Calculated properties

Task: estimate the DFT-PBEsol result for LaSi₂ (lanthanum disilicide) (space group P4₁32).
Answer: volume of the unit cell (Z = 4) 258.5 Å³ and volume per atom 21.55 Å³

Task: estimate the hybrid DFT (HSE06) result for SbB₃O₆ (space group C2).
Answer: volume of the unit cell (20 atoms) 227.4 Å³

Task: estimate the rigid-ion Morse (force field) result for SnTiSrBaO₆ (space group Pmmm).
Answer: volume of the unit cell (10 atoms) 130.8 Å³

Task: estimate the DFT-PBEsol result for TiSnN2H2 (space group P4mm).
Answer: volume of the unit cell 62.76 Å³, number of formula units Z 1 and volume per atom 10.46 Å³

Task: estimate the r2SCAN+rVV10+SOC result for Sr₄As₂ClBr (space group P2/m).
Answer: volume of the unit cell 252.9 Å³ and number of formula units Z 1

Q: What does SevenNet-0 (machine-learned potential) give for Sn₆CuAu₅ (space group P3̄1m)?
A: The volume of the unit cell (Z = 1) is 277.6 Å³ and the volume per atom is 23.13 Å³.

Q: What does DFT-PBEsol give for Ni₂Pt₃Co (space group C2/m)?
A: The volume of the unit cell (12 atoms) is 155.0 Å³.

Task: estimate the DFT (r2SCAN) result for Ga₃Fe₃Mn₂ (space group C2/m).
Answer: volume of the unit cell (Z = 2) 210.4 Å³

Q: What does HSEsol give for Pb₃AgK₅I₁₂ (space group Pm)?
A: The volume of the unit cell is 1959 Å³ and the number of atoms in the cell is 42.

Q: What does DFT (LDA) give for InScN2 (space group P3m1)?
A: The volume of the unit cell is 56.96 Å³ and the number of formula units Z is 1.

Task: estimate the SevenNet-l3i5 (machine-learned potential) result for Zn₂Be₂MgS₅ (space group R3m).
Answer: volume of the unit cell (hexagonal axes) 551.6 Å³ and number of atoms in the cell 30

Q: What does DFT (r2SCAN) give for Zn₅WTi₆ (space group Cmmm)?
A: The volume of the unit cell is 369.8 Å³, the number of atoms in the cell is 24 and the volume per atom is 15.41 Å³.

Q: What does r2SCAN+rVV10 give for Ga₂SbP (space group I4̄2d)?
A: The volume of the unit cell (16 atoms) is 382.1 Å³.

Q: What does DFT-PBEsol give for VNb₂TaZr₂N₂ (space group I4mm)?
A: The volume of the unit cell is 462.6 Å³ and the number of atoms in the cell is 32.

Task: estimate the hybrid DFT (HSE06) result for PbZnCu₂S₂Se₂ (space group Fmm2).
Answer: volume of the unit cell (32 atoms) 716.2 Å³ and volume per atom 22.38 Å³

Task: estimate the DFT (r2SCAN) result for ZnCaTeS (space group R3m).
Answer: volume of the unit cell (hexagonal axes, 12 atoms) 362.8 Å³

Task: estimate the DFT (r2SCAN) result for Zn₅Sr (space group Pnma).
Answer: volume of the unit cell 449.3 Å³ and number of formula units Z 4

Q: What does DFT (r2SCAN) give for LaBa₄O₅ (space group R3̄m)?
A: The volume of the unit cell (hexagonal axes) is 606.9 Å³, the number of atoms in the cell is 30 and the volume per atom is 20.23 Å³.

Q: What does r2SCAN+rVV10 give for Tl4Y3NpSe8 (space group R-3m)?
A: The volume of the unit cell (hexagonal axes) is 1389 Å³ and the number of atoms in the cell is 48.

Q: What does rev-vdW-DF2 give for SnGeIn₂Te₅ (space group R3m)?
A: The volume of the unit cell (hexagonal axes) is 830.2 Å³ and the number of atoms in the cell is 27.

Task: estimate the r2SCAN+rVV10 result for C₅H₉Cl₂O₃V (space group C2/c).
Answer: volume of the unit cell (Z = 8) 1643 Å³

Task: estimate the DFT-PBEsol result for AlCuTi₂ (space group P4/mmm).
Answer: volume of the unit cell 58.90 Å³, number of atoms in the cell 4 and volume per atom 14.72 Å³

Q: What does revPBE give for zirconium tin carbide MAX phase?
A: The volume of the unit cell (8 atoms) is 147.3 Å³.

Q: What does DFT (r2SCAN) give for Pd₂PtMg₃ (space group P4/mmm)?
A: The volume of the unit cell is 93.52 Å³ and the number of formula units Z is 1.

Task: estimate the DFT-PBE result for AlSc2N3 (space group I4/mmm).
Answer: volume of the unit cell 128.1 Å³ and number of atoms in the cell 12

Q: What does SCAN+rVV10 give for WCrTa₂N₂ (space group P4mm)?
A: The volume of the unit cell (6 atoms) is 69.28 Å³ and the volume per atom is 11.55 Å³.

Task: estimate the MACE-MPA-0 (a learned potential that was trained on PBE), at its own relaxed structure and not DFT's result for Cu2MnIn (space group Fm-3m).
Answer: volume of the unit cell (Z = 4) 242.2 Å³

Q: What does DFT-PBE give for diamond cubic Si (space group Fd-3m)?
A: The volume of the unit cell is 163.5 Å³ and the number of atoms in the cell is 8.

Task: estimate the rSCAN result for Al₂GaP₃ (space group I4̄m2).
Answer: volume of the unit cell 246.0 Å³ and number of atoms in the cell 12

Q: What does TM give for Ir₃Fe (space group R3̄m)?
A: The volume of the unit cell (hexagonal axes) is 163.2 Å³, the number of formula units Z is 3 and the volume per atom is 13.60 Å³.

Task: estimate the DFT-PBEsol result for Au₃Na₂KAsP (space group P1).
Answer: volume of the unit cell 552.4 Å³, number of formula units Z 3 and volume per atom 23.01 Å³

Q: What does DFT-PBEsol give for RhFr₂F₅ (space group P4/mmm)?
A: The volume of the unit cell (Z = 1) is 180.5 Å³.